First-principles data

Calculations on tin-119 Mössbauer spectra of Bi₄SnIn₃ (#12) with r2SCAN+rVV10 yield a Sn Mössbauer isomer shift with respect to CaSnO₃ or SnO₂ of 2.75 mm/s, a Sn Mössbauer ΔEQ of 0.31 mm/s, a principal component of the electric field gradient at the tin site of -3.68 ×10²¹ V/m² and an asymmetry parameter of the electric field gradient at Sn of 0.36.
With DFT (r2SCAN), we obtain for tin-119 Mössbauer spectra of SnRuMg (#129) a Sn Mössbauer isomer shift with respect to CaSnO₃ or SnO₂ of 1.73 mm/s, a Sn Mössbauer ΔEQ of 0.27 mm/s, a principal component of the electric field gradient at the tin site of -3.22 ×10²¹ V/m² and an asymmetry parameter of the electric field gradient at Sn of 0.00.
Calculations on tin-119 Mössbauer spectra of SnNi₂Gd₂ (#65) with DFT (r2SCAN) yield a Sn Mössbauer isomer shift with respect to CaSnO₃ or SnO₂ of 1.89 mm/s, a Sn Mössbauer ΔEQ of 1.00 mm/s, a principal component of the electric field gradient at the tin site of -11.4 ×10²¹ V/m² and an asymmetry parameter of the electric field gradient at Sn of 0.64.
With r2SCAN+rVV10, we obtain for tin-119 Mössbauer spectra of SnCs₃PS₇ (#2) a Sn Mössbauer isomer shift with respect to CaSnO₃ or SnO₂ of 1.40 mm/s, a Sn Mössbauer ΔEQ of -1.39 mm/s, a principal component of the electric field gradient at the tin site of 14.9 ×10²¹ V/m² and an asymmetry parameter of the electric field gradient at Sn of 0.88.
Calculations on the 119Sn Mössbauer spectrum of SrSnS2 (P4/mmm) with r2SCAN+rVV10 yield a Sn Mössbauer isomer shift with respect to CaSnO₃ or SnO₂ of 3.82 mm/s, a Sn Mössbauer ΔEQ of 0.02 mm/s, a principal component of the electric field gradient at the tin site of -0.23 ×10²¹ V/m² and an asymmetry parameter of the electric field gradient at Sn of 0.00.
With DFT (r2SCAN), we obtain for tin-119 Mössbauer spectra of SnAu₂P₂ (#63) a Sn Mössbauer isomer shift with respect to CaSnO₃ or SnO₂ of 2.92 mm/s, a Sn Mössbauer ΔEQ of -0.48 mm/s, a principal component of the electric field gradient at the tin site of 5.42 ×10²¹ V/m² and an asymmetry parameter of the electric field gradient at Sn of 0.70.
With DFT (r2SCAN), we obtain for tin-119 Mössbauer spectra of Sn₂Cr₇Ga₂Zn₂Ba₂O₂₂ (#164) a Sn Mössbauer isomer shift with respect to CaSnO₃ or SnO₂ of 0.12 mm/s, a Sn Mössbauer ΔEQ of -0.14 mm/s, a principal component of the electric field gradient at the tin site of 1.69 ×10²¹ V/m² and an asymmetry parameter of the electric field gradient at Sn of 0.00.